Calculations on Ba2Sr6RhPd (space group Fm-3m) with DFT-r2SCAN yield an electrons per atom (filled shells, Ba 5p) of 6.0, a band centre from the Fermi level (filled shells, Ba 5p) of -14.99 eV, an electrons per atom (filled shells, Rh 4d) of 9.1, a band centre from the Fermi level (filled shells, Rh 4d) of -1.62 eV, an electrons per atom (filled shells, Pd 4d) of 9.8 and a band centre from the Fermi level (filled shells, Pd 4d) of -2.71 eV.
Calculations on ScTa27As18S18 (space group Cm) with DFT-r2SCAN yield a density of 9.68 g/cm³, an energy above competing phases of 17 meV/atom, a cohesive energy of 6.00 eV/atom and a states at Fermi level of 0.23 per eV per atom.
With HLE16, we obtain for Ge1 Si1 (space group P3m1) (at a pressure of 1.5 GPa) a theoretical band gap of 1.16 eV. Measurements on Si0.5Ge0.5 (alloy, amorphous) find an optical gap of 1.43 eV (film, hydrogenated a-Si,Ge:H, about 50 at.% Ge, magnetron sputtered, Tauc plot).
Calculations on Bi1 Lu1 O2 (space group R-3m) with DFT-r2SCAN yield a percent change of axes for 1 percent of volume (a) of 0.37 and a percent change of axes for 1 percent of volume (c) of 0.27.
Calculations on a S<sub>Cl</sub> center in C1 Cl1 La1 N2 (space group P2<sub>1</sub>/m) with r²SCAN with HSE06 band edges yield a transition level above valence band (+1/0) of 0.55 eV, a transition level below conduction band (+1/0) of 4.11 eV, a transition level above valence band (0/-1) of 1.04 eV and a transition level below conduction band (0/-1) of 3.62 eV.
With DFT-r2SCAN, we obtain for monoclinic LaS<sub>2</sub> a shear modulus of 38.7 GPa, a Young's modulus of 98.7 GPa, a Poisson ratio of 0.28, a density of 4.81 g/cm³, a hydrostatic bulk modulus of 72.6 GPa and a universal anisotropy index of 0.14. As measured, LaS2 (phase not stated) has a density of 4.77 g/cm³ (pycnometry).
With DFT (LDA), we obtain for Ag2HgBr4 (space group I-4) a volume of 28.0 Å³/atom.
With DFT-r2SCAN, we obtain for Au1 Pd3 V2 (space group Cm) a bulk modulus of 164 GPa.
Calculations on Ba1 Ga2 Ir1 Rh1 (space group P4/nmm) with DFT-r2SCAN yield a states at the Fermi level per eV per atom of its element (Ba 5d) of 0.31, a states at the Fermi level per eV per atom of its element (Rh 4d) of 0.30, a states at the Fermi level per eV per atom of its element (Ir 5d) of 0.48, a states at the Fermi level per eV per atom of its element (Ga 4s) of 0.062 and a states at the Fermi level per eV per atom of its element (Ga 4p) of 0.36.
With DFT-r2SCAN, we obtain for Rb2NaNbF6 (space group P21/c) a density of 4.11 g/cm³, an energy above competing phases of 20 meV/atom and a cohesive energy of 4.48 eV/atom.
Calculations on MnThI6 (space group P-31m) with r²SCAN+U+rVV10 yield an energy above hull of 42 meV/atom, a density of 5.15 g/cm³ and a formation energy with spin-orbit coupling of -1.138 eV/atom.
With DFT-r2SCAN, we obtain for Ca1 F9 Rb3 Zn2 (space group P-3m1) a hole mass (in the ab plane) of 3.4 m_e and a hole mass (along c) of 4.2 m_e.